PaMnAsO (#129) | r2SCAN meta-GGA | magnetisation: 0.54 T | spin polarisation at Fermi level: -93 %
ZrInSn (Cmcm), (010) surface | r2SCAN meta-GGA | surface energy: 0.97 J/m²
La$_2$Ni$_8$RhAl (#65) | r2SCAN meta-GGA | nearest neighbours (Ni–Ni): 2.43 Å | nearest neighbours (Ni–Al): 2.51 Å | nearest neighbours (Ni–Rh): 2.52 Å | nearest neighbours (La–Ni): 2.84 Å
Cd2SnGeBr8 (P-1) | r2SCAN+SOC (remark: doubtful: it includes the strain energy of another functional's geometry) | energy of mixing from CdGeBr4 and CdSnBr4 in the C2/m structure: 3.370 meV/atom
Y4AlSe2 (Cmcm) | r2SCAN+rVV10 | elastic constant (C44): 18.7 GPa | elastic constant (C55): 38.9 GPa | elastic constant (C66): 64.5 GPa
CsHfON (I212121) | r2SCAN meta-GGA | net magnetic moment: 0.00 μB per atom
HfTi$_2$Mn$_9$ (#12) | r2SCAN meta-GGA | field gradient Vzz (Hf): -7.32 ×10²¹ V/m² | field gradient's asymmetry (Hf): 0.71 | quadrupole coupling size (Hf): 597 MHz | highest NQR line (Hf): 121 MHz | field gradient Vzz (Ti): -1.16 ×10²¹ V/m² | field gradient's asymmetry (Ti): 0.43
MnPtZn$_4$ (#65) | r2SCAN meta-GGA | electrons per atom (filled shells, Mn 3d): 5.7 | band centre from the Fermi level (filled shells, Mn 3d): -3.36 eV | electrons per atom (filled shells, Pt 5d): 9.3 | band centre from the Fermi level (filled shells, Pt 5d): -3.88 eV | electrons per atom (filled shells, Zn 3d): 10 | band centre from the Fermi level (filled shells, Zn 3d): -7.91 eV
C$_8$H$_6$Br$_2$O$_4$ (#14) | r2SCAN+rVV10 | elastic constant (C46): -3.4 GPa
KLiSi$_2$O$_5$ (#4), free holes | HSE06 + SOC (remark: The holes are so heavy that they may hop rather than move in bands, which the calculation assumes) | Seebeck coefficient at 600 K (doping 1e+18 per cm³): 843 μV/K | Seebeck coefficient at 600 K (doping 1e+19 per cm³): 644 μV/K | Seebeck coefficient at 600 K (doping 1e+20 per cm³): 446 μV/K | Seebeck coefficient at 600 K (doping 1e+21 per cm³): 245 μV/K
hexagonal La(0001)/rhombohedral KTbS$_2$(10$\bar{1}$4) | r2SCAN+rVV10 with HSE06 band edges (remark: this method failed a lab check: a barrier's change between two metals on one substrate; 4f levels left out) | electron barrier: 0.35 eV | hole barrier: 2.79 eV
TiVB$_2$ (#38) | DFT (PBEsol) | volume: 9.6 Å³ per atom
LaMgAuZn$_2$ (#44) | r2SCAN meta-GGA | resistivity times mean free path along worst axis: 18.2 ×10⁻¹⁶ Ω m²
MoRh$_4$Pt$_4$ (#1) | r2SCAN meta-GGA | resistivity times mean free path along worst axis: 11.8 ×10⁻¹⁶ Ω m²
VRuAs (F-43m) | r2SCAN + SOC (remark: The undoped crystal's own electrons and holes change the coefficient by 10 μV/K or more up to 10¹⁹ per cm³ at 600 K and up to 10²⁰ at 900 K, and the second set's often at heavier doping and lower temperature too. Those values, of which some even have their sign reversed, hang on the gap, and on giving electrons and holes the same relaxation time. r2SCAN usually makes a gap too narrow. HSE06 gives these bands a gap of 1.08 eV) | undoped conductivity over relaxation time (300 K): 0.0012 ×10¹⁸ per Ω m s | undoped conductivity over relaxation time (600 K): 0.23 ×10¹⁸ per Ω m s | undoped conductivity over relaxation time (900 K): 1.8 ×10¹⁸ per Ω m s
ordered NiGe$_{0.25}$Si$_{0.75}$ (#11), dilute Ga impurity | r2SCAN meta-GGA (remark: it replaces Ge) | heat of solution at saturation: -0.03 eV | change of volume: -0.7 Å³ per solute atom
La3AgSnS7 (P63, hexagonal) | r2SCAN meta-GGA | gap slope with pressure: -0.5 meV/GPa | calculated gap slope with log volume: 0.03 eV | calculated least direct gap slope with log volume: 0.07 eV | hydrostatic bulk modulus: 60.6 GPa
LaSbAs (#187) | HSEsol | calculated band gap: 0.00 eV
C$_6$H$_{14}$F$_4$HfN$_2$O$_2$ (#15) | r2SCAN+rVV10 | mean Bader basin volume (N): 11.0 Å³ | mean Bader basin volume (H): 5.9 Å³ | mean Bader basin volume (Hf): 9.9 Å³ | mean Bader basin volume (C): 8.1 Å³ | mean Bader basin volume (O): 15.6 Å³ | mean Bader basin volume (F): 17.1 Å³
α-quartz SiO2 (P3221), C on O's site next to Ga on Si's site | PBE0 (remark: C_O–Ga_Si(+1) has rearranged away from the named sites; C_O–Ga_Si can rearrange into a lower defect) | transition level above valence band (+1/0): 4.37 eV
K2SrCeF8 (I-4m2) | r2SCAN shifted to the HSE06 gap | refractive index at long wavelengths: 1.52 | electronic permittivity: 2.32 | refractive index at 589 nm: 1.54 | birefringence at long wavelengths: 0.005 | birefringence at 589 nm: 0.006 | Abbe number: 36
La$_2$Co$_3$Si (#166) | r2SCAN meta-GGA | interband ε2 (3 eV): 17 | interband ε2 (5 eV): 9.9
SiBiTe3 (P-31m) | DFT-LDA | elastic constant C13: 14.51 GPa | elastic constant C33: 28.35 GPa | elastic constant C44: 11.62 GPa | Poisson's ratio (Hill average): 0.274
Rb$_4$Fe$_3$F$_{12}$ (#12) | r2SCAN+U | nearest neighbours (Fe–F): 1.88 Å | nearest neighbours (Rb–F): 2.75 Å